Simulation summary

SrCuScSe2S (space group Cmcm), at 300 K by r2SCAN -> frequency ω at which the normalized cumulative κ_L reaches 50% 56 cm-1, frequency ω at which the normalized cumulative κ_L reaches 90% 156 cm-1
chalcopyrite BeGeN2, at T = 300 K by r2SCAN -> frequency ω at which the normalized cumulative κ_L reaches 50% 116 cm-1, frequency ω at which the normalized cumulative κ_L reaches 90% 212 cm-1
TlAs2O6 (space group P-31m, no. 162), at T = 600 K by r2SCAN -> frequency ω at which the normalized cumulative κ_L reaches 50% 134 cm-1, frequency ω at which the normalized cumulative κ_L reaches 90% 363 cm-1
BaNi2(AsO4)2 (space group R-3, no. 148), at T = 600 K by r2SCAN+U -> frequency ω at which the normalized cumulative κ_L reaches 50% 58 cm-1, frequency ω at which the normalized cumulative κ_L reaches 90% 209 cm-1